Simulation summary

Q: What does RPBE give for the (100) facet of Si₄V₃Zr₂ (space group No. 14) (remark: on (100), C next to Si, V and Zr, O to Zr)?
A: The DFT-RPBE energy of side-by-side CO dissociation products is -1.81 eV.